Calculated properties

Task: estimate the r2SCAN result for trigonal O<sub>6</sub>PdTeY (space group P-31c) (remark: has imaginary modes; without LO-TO splitting).
Answer: highest optical phonon frequency at Γ 715 1/cm

Q: What does r2SCAN+U+rVV10 give for monoclinic Ni(H<sub>2</sub>PO<sub>4</sub>)<sub>2</sub>·2H<sub>2</sub>O (space group P2<sub>1</sub>/c) (remark: without LO-TO splitting)?
A: The highest optical phonon frequency at Γ is 3385 1/cm.

Q: What does r2SCAN give for LiPrSn (space group P63mc) (remark: without LO-TO splitting)?
A: The highest optical phonon frequency at Γ is 397 1/cm.

Q: What does PBEsol give for Li6UO6 (space group R-3m) (+1% uniaxial strain along [1-100]) (remark: without LO-TO splitting)?
A: The highest optical phonon frequency at Γ is 706 1/cm.

Task: estimate the r2SCAN result for rhombohedral ordered In<sub>0.2</sub>Ga<sub>0.6</sub>Al<sub>0.2</sub>N (space group R3m) (remark: without LO-TO splitting).
Answer: highest optical phonon frequency at Γ 786 1/cm

Task: estimate the EAM (force field) result for tetragonal CoNi<sub>2</sub>Pd<sub>2</sub> (space group I4/mmm) (remark: without LO-TO splitting).
Answer: highest optical phonon frequency at Γ 278 1/cm

Q: What does r2SCAN give for trigonal C<sub>6</sub>K<sub>2</sub>N<sub>6</sub>Pt (space group P-31m) (remark: without LO-TO splitting)?
A: The highest optical phonon frequency at Γ is 2279 1/cm.

Task: estimate the r2SCAN result for half-Heusler TiCoAs (space group F-43m) (remark: without LO-TO splitting).
Answer: highest optical phonon frequency at Γ 289 1/cm